Simulation summary

| Compound | Symmetry | Method | Bulk modulus [GPa] |
|---|---|---|---|
| MnNb2O6 | C2/m | r2SCAN+U | 116 |
| NpSi | Cmcm | r2SCAN meta-GGA | 73 |
| Ti8Nb6Al | R-3 | r2SCAN meta-GGA | 124 |
| SiCH2Cl3 | P21/c | r2SCAN+rVV10 | 9 |